First-principles data

r2SCAN predicts that CuVO3F (P-1) (at 300 K) has a phonon thermal conductivity along the a axis of 6.5 W/(m K), a lattice thermal conductivity κ_l in the b direction of 5.0 W/(m K) and a lattice thermal conductivity along [001] of 7.1 W/(m K). r2SCAN predicts that Ba2SmBiO6 (R-3) (remark: 4f levels left out) has a computed band gap E_g of 2.7 eV.